First-principles data

formula, space group, theory, optical reflectivity R at 450 nm [%], optical reflectivity R at 550 nm [%], optical reflectivity R at 633 nm [%], optical reflectivity R at 650 nm [%]
Sc3PdAg2, P4/mmm, r²SCAN, 31, 34, 50, 53